Calculated properties

We ran r2SCAN on Hf₃TaN₂ (hafnium tantalum nitride) in No. 63 and found that its energy above hull is 102 meV/atom, its cohesive energy is 7.34 eV/atom, its states at Fermi level is 0.34 per eV per atom, its unenhanced Sommerfeld coefficient is 4.86 mJ/(mol K²), its density is 13.91 g/cm³ and its formation energy with spin-orbit coupling is -1.242 eV/atom.

When the Fe-Ga-Al compound Fe₃GaAl in No. 166 is calculated with r2SCAN, the energy above hull is 110 meV/atom, the cohesive energy is 4.16 eV/atom, the states at Fermi level is 0.47 per eV per atom, the unenhanced Sommerfeld coefficient is 5.60 mJ/(mol K²) and the density is 6.43 g/cm³.

We ran r2SCAN on the Sr-Ca compound Sr₃Ca₅ in No. 65 and found that its energy above hull is 25 meV/atom, its cohesive energy is 1.96 eV/atom, its states at Fermi level is 1.17 per eV per atom, its unenhanced Sommerfeld coefficient is 22.00 mJ/(mol K²) and its density is 2.01 g/cm³.

When Nb14FePt in P4/mmm is calculated with r2SCAN, the energy above hull is 29 meV/atom, the cohesive energy is 6.38 eV/atom, the states at Fermi level is 0.74 per eV per atom, the unenhanced Sommerfeld coefficient is 28.0 mJ/(mol K²), the density is 9.28 g/cm³ and the formation energy with spin-orbit coupling is -0.102 eV/atom.

When Ca₂Au₇Ge₂ (calcium gold germanide) in No. 12 is calculated with r2SCAN, the energy above hull is 93 meV/atom, the cohesive energy is 3.65 eV/atom, the states at Fermi level is 0.36 per eV per atom, the unenhanced Sommerfeld coefficient is 9.2 mJ/(mol K²), the density is 11.69 g/cm³ and the formation energy with spin-orbit coupling is -0.386 eV/atom.

We ran r2SCAN on CrS2 in Fd-3m and found that its energy above hull is 155 meV/atom, its cohesive energy is 3.85 eV/atom, its states at Fermi level is 0.81 per eV per atom, its unenhanced Sommerfeld coefficient is 5.73 mJ/(mol K²) and its density is 3.53 g/cm³.

We ran r2SCAN on Ca2Pt4Sn3Sb in P-4m2 and found that its energy above hull is 98 meV/atom, its cohesive energy is 4.69 eV/atom, its states at Fermi level is 0.41 per eV per atom, its unenhanced Sommerfeld coefficient is 9.6 mJ/(mol K²), its density is 9.85 g/cm³ and its formation energy with spin-orbit coupling is -0.741 eV/atom.

When the Pt-Ga compound PtGa₅ in No. 140 is calculated with r2SCAN, the energy above hull is 25 meV/atom, the cohesive energy is 3.61 eV/atom, the states at Fermi level is 0.13 per eV per atom, the unenhanced Sommerfeld coefficient is 1.86 mJ/(mol K²), the density is 8.78 g/cm³ and the formation energy with spin-orbit coupling is -0.291 eV/atom.

When the Au-Cd compound AuCd₃ in No. 185 is calculated with r2SCAN, the energy above hull is 0.0 meV/atom, the cohesive energy is 1.83 eV/atom, the states at Fermi level is 0.20 per eV per atom, the unenhanced Sommerfeld coefficient is 1.84 mJ/(mol K²), the density is 10.65 g/cm³ and the formation energy with spin-orbit coupling is -0.176 eV/atom. In the lab, AuCd3 (P63cm) shows a density of 10.88 g/cm³ (Cu3P type, X-ray density, X-ray diffraction).

We ran r2SCAN on the Sc-Zn-Sn compound ScZnSn in No. 194 and found that its energy above hull is 0.0 meV/atom, its cohesive energy is 3.43 eV/atom, its states at Fermi level is 0.18 per eV per atom, its unenhanced Sommerfeld coefficient is 1.32 mJ/(mol K²), its density is 6.16 g/cm³ and its formation energy with spin-orbit coupling is -0.509 eV/atom.

We ran r2SCAN on the La-Zn-Al compound LaZn₉Al₂ in No. 141 and found that its energy above hull is 30 meV/atom, its cohesive energy is 2.26 eV/atom, its states at Fermi level is 0.21 per eV per atom, its unenhanced Sommerfeld coefficient is 6.0 mJ/(mol K²) and its density is 6.67 g/cm³.

When the Zr-Rh-Sn compound Zr₂Rh₅Sn in No. 55 is calculated with r2SCAN, the energy above hull is 0.0 meV/atom, the cohesive energy is 6.12 eV/atom, the states at Fermi level is 0.44 per eV per atom, the unenhanced Sommerfeld coefficient is 8.24 mJ/(mol K²), the density is 10.59 g/cm³ and the formation energy with spin-orbit coupling is -0.881 eV/atom.